BiPtInO6 in P4_2nm was studied in r2SCAN meta-GGA, where its lightness (L*) equals 59, its a* equals 2, its CIELAB b* (+ yellow, − blue) equals -2 and its metric chroma C*ab equals 3. Within r2SCAN meta-GGA, antiperovskite Co3PdN (remark: not an altermagnet) is found to have a spin polarisation of the current along its most favourable direction of 0.00 %, a maximum altermagnetic splitting ΔE_max of 0.00 eV and a mean altermagnetic band splitting of 0.000 eV. Within r2SCAN meta-GGA, Li5NBr2 in Immm is found to have a mean atomic volume of 17.2 Å^3/atom. Within r2SCAN+rVV10, La3YSb2 in Immm is found to have a 5s-projected electron count per Sb site in the occupied bands of 1.5, an occupied Sb 5s band center relative to the Fermi level of -9.46 eV, a 5p-projected electron count per Sb site in the occupied bands of 3.7 and an occupied Sb 5p band center relative to the Fermi level of -2.75 eV.